{"compound": "Ti5Te2Se2", "space_group": "#12", "method": "DFT (PBEsol)", "conventional cell volume (Z = 2) [Å³]": 340.4}
{"compound": "Co-Ni-In compound Co2NiIn", "space_group": "#139", "method": "DFT (PBEsol)", "conventional cell volume [Å³]": 100.2, "number of formula units Z": 2}
{"compound": "Pt3Ni4Ge3Si", "space_group": "#156", "method": "DFT (PBEsol)", "conventional cell volume (Z = 1) [Å³]": 153.3}
{"compound": "Rh-Al compound Rh2Al5", "space_group": "#194", "method": "r2SCAN meta-GGA", "conventional cell volume (28 atoms) [Å³]": 423.4, "volume per atom [Å³]": 15.12}